Computed values

| Formula | Space group | Case | Theory | Magnetic moment [μB/atom] | experimental value |
|---|---|---|---|---|---|
| PdBaTe | P2₁3 | - | r2SCAN | 0.0 | - |
| KIF₄ | C2/m | - | PBE0 | 0.0 | - |
| Ag3PSe4 | I-42m | - | r²SCAN+rVV10 | 0.0 | - |
| GeSiO4 | I-4 | - | r2SCAN | 0.0 | - |
| MnLaAsO₆ | P312 | - | r2SCAN | 0.0 | - |
| RbOH | Ima2 | - | r2SCAN | 0.0 | - |
| CaIBr | Pnma | - | r²SCAN+rVV10 | 0.0 | - |
| Fe4Ni | Fmmm | -2% biaxial strain in the (001) plane | PBEsol | 1.8 | unstrained Fe0.8Ni0.2 (alloy): saturation moment per atom = 2.22 μB |
| ThGeF₈ | Pm | - | r²SCAN+rVV10 | 0.0 | - |
| AuPt₂La₄ | I4̄2d | - | PBEsol | 0.0 | - |
| Be₃PtIr₃Tc | P4mm | - | PBEsol | 0.0 | - |
| Bi₂BaLi₂ | P4/nmm | - | r2SCAN | 0.0 | - |